DFT results

[r2SCAN meta-GGA] monoclinic La6ON5 (C2/m): D(E_F) = 0.17 per eV per atom